DFT results

When C6H18Br2N2Pd (C2/m, No. 12) is calculated with r2SCAN+rVV10, the unit cell volume (Z = 2) is 582.4 Å³ and the volume per atom is 10.04 Å³.
When Al2AsP (P-4m2, No. 115) is calculated with PBEsol+D3(BJ), the unit cell volume is 84.67 Å³ and the number of formula units Z is 1.
When Gd2ScInO (P4/mmm, No. 123) is calculated with HSE06 (remark: not the ground state), the unit cell volume (5 atoms) is 106.7 Å³ and the volume per atom is 21.34 Å³.
When Sr2NiP2 (C2/m) is calculated with r2SCAN, the unit cell volume is 446.6 Å³, the number of formula units Z is 4 and the volume per atom is 22.33 Å³.
We ran PBEsol on Nb7Pt (I4/mmm, No. 139) and found that its unit cell volume (Z = 2) is 273.8 Å³ and its volume per atom is 17.12 Å³.
We ran PBE on WV2 (Fd-3m, No. 227) and found that its unit cell volume is 342.5 Å³ and its number of atoms in the cell is 24.
When Ca2Rh2Ag (Immm, No. 71) is calculated with HSE06, the unit cell volume (Z = 2) is 212.0 Å³.
When RuGe2 (Pnnm) is calculated with HSE06, the unit cell volume (Z = 2) is 98.41 Å³ and the volume per atom is 16.40 Å³.
We ran r2SCAN+rVV10 on Hg5Te4Se (I-4, No. 82) and found that its unit cell volume is 670.2 Å³ and its number of atoms in the cell is 20.
When Mg2Zn3S2Se3 (R3m, No. 160) is calculated with r2SCAN, the unit cell volume (hexagonal axes) is 681.9 Å³ and the number of formula units Z is 3.
When BiPtSe (P2_13, No. 198) is calculated with r2SCAN, the unit cell volume (Z = 4) is 275.2 Å³.
When BaDyIO6 (P312) is calculated with r2SCAN, the unit cell volume (Z = 1) is 151.7 Å³ and the volume per atom is 16.86 Å³.
We ran r2SCAN+U on magnesium tungstate (Cmcm, No. 63) and found that its unit cell volume is 317.3 Å³ and its number of formula units Z is 4.
When GdCoGe3 (Cmmm, No. 65) is calculated with PBEsol, the unit cell volume (20 atoms) is 354.4 Å³ and the volume per atom is 17.72 Å³.
When CuAl2VN4 (I-42m, No. 121) is calculated with r2SCAN, the unit cell volume (Z = 2) is 170.4 Å³.
We ran LDA on Zn2SeTe (P3m1) and found that its unit cell volume is 97.47 Å³ and its number of atoms in the cell is 4.
We ran SevenNet-l3i5+D3(BJ) (machine-learned potential) on C4H12Br4FeP (F-43m, No. 216) and found that its unit cell volume (Z = 4) is 1280 Å³.
When KC9 (R-3m, No. 166) is calculated with r2SCAN, the unit cell volume (hexagonal axes, 60 atoms) is 757.8 Å³ and the volume per atom is 12.63 Å³.
We ran PET-OMAD-S (machine-learned potential) on Cd3Zn2S3Se2 (R3m, No. 160) and found that its unit cell volume (hexagonal axes, 30 atoms) is 713.0 Å³.
We ran PBEsol on Ti5VCN5 (P3m1) and found that its unit cell volume (Z = 1) is 110.9 Å³.
When WIr2Pt4 (C2/m, No. 12) is calculated with r2SCAN, the unit cell volume is 209.9 Å³ and the number of atoms in the cell is 14.
We ran r2SCAN on ZrTaCo (Fddd, No. 70) and found that its unit cell volume is 794.9 Å³, its number of atoms in the cell is 48 and its volume per atom is 16.56 Å³.
When lead zirconate (P4mm, No. 99) is calculated with LDA, the unit cell volume (Z = 1) is 70.08 Å³ and the volume per atom is 14.02 Å³.
When Ta5AlC6 (Pmmm, No. 47) is calculated with PBE, the unit cell volume (12 atoms) is 132.2 Å³ and the volume per atom is 11.02 Å³.